crystal, space group, functional, remark, result
tetragonal Fe₂(PO₄)Cl, #88, r2SCAN+U, -, volume of the conventional unit cell 428.2 Å³; number of atoms in the cell 32
hexagonal BaMgSi, #194, MACE-MPA-0 (machine-learned potential), -, unit cell volume (Z = 2) 178.6 Å³
rhombohedral BiBr₃, #148, HSE06+D3(BJ), -, "cell volume (hexagonal axes, Z = 6) 810.9 Å³"
monoclinic Au₂SnBr₈, #12, rev-vdW-DF2, -, unit cell volume (Z = 2) 698.9 Å³
trigonal Nb₂Mo₂Co₃, #156, DFT (LDA), -, unit-cell volume (Z = 1) 92.87 Å³
tetragonal BaLa₂MgO₅, #140, DFT (r2SCAN), -, volume of the unit cell 555.8 Å³; number of atoms in the cell 36
cubic ZrIrCuAl, #215, DFT (LDA), -, conventional cell volume 242.2 Å³; number of atoms in the cell 16
inverse perovskite Ba₃PbO, #221, PBE+D3(BJ), -, conventional cell volume (5 atoms) 169.1 Å³
orthorhombic Ge₃Si, #31, GFN1-xTB (tight binding), -, volume of the unit cell 189.9 Å³; number of atoms in the cell 8
Fe8CoNi3, C2/m, HSE12s, doubtful, unit cell volume (Z = 2) 303.6 Å³
trigonal Re₄S₃Se₅, #156, rVV10, -, cell volume V (12 atoms) 236.5 Å³; volume per atom 19.71 Å³
hexagonal LaPtGa, #194, SevenNet-l3i5 (machine-learned potential), -, unit cell volume (Z = 2) 137.4 Å³